Formula & Symmetry & Method & Result \\
\hline
AgIn$_2$AsTe$_2$ & I$\bar{4}$m2, No. 119 & DFT-PBEsol & unit cell volume 376.0 Å³; number of atoms in the cell 12 \\
Ti2Rh & I4/mmm & DFT-PBEsol & unit cell volume (Z = 2) 88.87 Å³; volume per atom 14.81 Å³ \\
PbAl3Te4 & P-3m1 & r²SCAN+rVV10 & unit cell volume 529.4 Å³; number of atoms in the cell 16 \\
lead bismuth oxide Pb$_3$BiO$_6$ & R$\bar{3}$, No. 148 & SevenNet-l3i5 (machine-learned potential) & unit cell volume (hexagonal axes) 498.8 Å³; number of formula units Z 3 \\
Ru$_3$Rh intermetallic & P$\bar{6}$m2, No. 187 & DFT-r2SCAN & unit cell volume (Z = 1) 54.23 Å³ \\
strontium ruthenium mercury oxide Sr$_2$RuHgO$_6$ & C2/m, No. 12 & DFT-r2SCAN & unit cell volume 277.9 Å³; number of atoms in the cell 20; volume per atom 13.89 Å³ \\
SnSi$_5$C$_6$ & P31m, No. 157 & DFT-PBEsol & unit cell volume (12 atoms) 135.2 Å³ \\
VTaNb2N4 & R-3m & MACE-MPA-0 (machine-learned potential) & unit cell volume (hexagonal axes, 24 atoms) 251.2 Å³ \\
Ag$_3$In$_2$(AsO$_4$)$_3$ & R$\bar{3}$c, No. 167 & DFT-HSE06 & unit cell volume (hexagonal axes, 120 atoms) 1841 Å³ \\
NaEuTi2O6 & Cm & DFT-r2SCAN & unit cell volume 225.6 Å³; number of formula units Z 2; volume per atom 11.28 Å³ \\
hexagonal nickel(II) telluride & - & DFT-PBEsol & unit cell volume 70.78 Å³; number of atoms in the cell 4; volume per atom 17.70 Å³ \\
SrHf$_3$Sn$_5$ intermetallic & P6/mmm, No. 191 & DFT-r2SCAN & unit cell volume (Z = 1) 241.3 Å³; volume per atom 26.81 Å³ \\
hafnium molybdate & R$\bar{3}$, No. 148 & DFT-r2SCAN & unit cell volume (hexagonal axes) 3776 Å³; number of atoms in the cell 198 \\
niobium disilicide & Cmcm, No. 63 & MACE-MPA-0 (machine-learned potential) & unit cell volume (12 atoms) 178.5 Å³; volume per atom 14.87 Å³ \\
Rh2ZnAl & Fm-3m & DFT-r2SCAN & unit cell volume 211.3 Å³; number of atoms in the cell 16 \\
Ti$_2$TcIn intermetallic & P4/mmm, No. 123 & DFT-r2SCAN & unit cell volume (4 atoms) 67.24 Å³ \\